[r²SCAN] MnCo (Pm-3m): permittivity at 633 nm (ε1) = 9.2, permittivity at 633 nm (ε2) = 14
[r²SCAN] CoZn4 (I4/mmm): permittivity at 633 nm (ε1) = -4.5, permittivity at 633 nm (ε2) = 23